Computed values

Calculations on an Al atom occupying a Ge lattice site in BaGeTeO₆ (space group P-6c2) with r²SCAN with HSE06 band edges (remark: further charges may be stable) yield a no-phonon line energy for electron trapping by the defect in charge state 0 of 3.12 eV, a Franck-Condon shift d_FC for capture of an electron by a center of charge 0 of 1.59 eV, an avg. phonon energy (e⁻ capture at q = 0) of 67 meV, a S (Huang–Rhys, lower bound) for e⁻ capture at q = 0 of 23.7, a classical electron capture barrier ΔE_b (initial charge 0) of 0.37 eV and a peak emission energy E_em for electron capture at charge 0 (if radiative) of 1.53 eV.
Calculations on a Se antisite on the Bi site in Bi₂Se₂S (space group Pnma) (Wyck. 4c, x/a = 0.34, y/b = 0.25, z/c = 0.96) with r²SCAN+rVV10 with HSE06 band edges yield a no-phonon line energy for electron trapping by the defect in charge state 0 of 0.77 eV, a Franck-Condon shift d_FC for capture of an electron by a center of charge 0 of 0.61 eV, an avg. phonon energy (e⁻ capture at q = 0) of 13 meV, a S (Huang–Rhys, lower bound) for e⁻ capture at q = 0 of 47.8 and a classical electron capture barrier ΔE_b (initial charge 0) of 0.01 eV.
Calculations on a S atom occupying an O lattice site in CrVO4-type indium(III) phosphate (space group Cmcm) (8g site at (0.24, 0.47, 0.25)) with r²SCAN with HSE06 band edges yield a no-phonon line energy for electron trapping by the defect in charge state +1 of 3.53 eV, a Franck-Condon shift d_FC for capture of an electron by a center of charge +1 of 1.02 eV, an avg. phonon energy (e⁻ capture at q = +1) of 65 meV, a S (Huang–Rhys, lower bound) for e⁻ capture at q = +1 of 15.8, a classical electron capture barrier ΔE_b (initial charge +1) of 1.54 eV and a peak emission energy E_em for electron capture at charge +1 (if radiative) of 2.51 eV.
Calculations on a N atom occupying an O lattice site in layered perovskite BaLa₂In₂O₇ (Wyckoff site 8h, x = 0, y = 0.5, z = 0.11) with r²SCAN with HSE06 band edges (remark: further charges may be stable) yield a no-phonon line energy for electron trapping by the defect in charge state 0 of 2.47 eV and an avg. phonon energy (e⁻ capture at q = 0) of 49 meV.